Computed values

Formula & Symmetry & Method & Area-normalized exfoliation energy [meV/Å^2] \\
\hline
AlISbZn & P$\bar{3}$m1 & r²SCAN+D4 & 9.6 \\
AsO$_4$P & Pnma & r²SCAN+rVV10 & 59.7 \\